First-principles data

PtCdGeO5 (C2/c), point defect Vac(O), site (0.11, 0.21, 0.62), multiplicity 8, Wyckoff letter f by r²SCAN with HSE06 band edges (remark: further charges may be stable) => unpaired electrons (charge 0) 0.00, unpaired electrons (charge -1) 1, unpaired electrons (charge -2) 0.00
MgBe2Te3 (Cc), Ni on Mg's site by r²SCAN+rVV10 with HSE06 band edges => unpaired electrons (charge 0) 2, unpaired electrons (charge -1) 1
double perovskite YSr2SbO6, point defect Y(Sr) by r²SCAN with HSE06 band edges => unpaired electrons (charge +1) 0.00, unpaired electrons (charge 0) 1, unpaired electrons (charge -1) 0.00
MoTmO4F (C2/m), point defect Nb(Mo) by r²SCAN with HSE06 band edges (remark: further charges may be stable) => unpaired electrons (charge 0) 1, unpaired electrons (charge -1) 0.00
Al2SiO5 (Pnnm), point defect B(Si) by r²SCAN with HSE06 band edges => unpaired electrons (charge +1) 0.00, unpaired electrons (charge 0) 1, unpaired electrons (charge -1) 0.00
ZrInCuSe3 (Cmcm), point defect Co(Zr) by r²SCAN with HSE06 band edges (remark: further charges may be stable) => unpaired electrons (charge -2) 3, unpaired electrons (charge -3) 2
Al2(CN2)3 (R-3c), Co on Al's site by r²SCAN with HSE06 band edges => unpaired electrons (charge +1) 1, unpaired electrons (charge 0) 0.00, unpaired electrons (charge -1) 3
GeSiS3 (P21/c), point defect Al(Si) by r²SCAN+rVV10 with HSE06 band edges (remark: further charges may be stable) => unpaired electrons (charge 0) 1, unpaired electrons (charge -1) 0.00